First-principles data

We ran DD-r2SCANH with spin-orbit coupling on KAs4O6Cl (P6/mmm) and found that its E_g^dir − E_g (DD-r2SCANH) is 0.14 eV.

We ran DFT (PBE) on USc₂O₆ (P4₂/mnm, tetragonal) and found that its net magnetic moment μ is 0.00 μB per atom.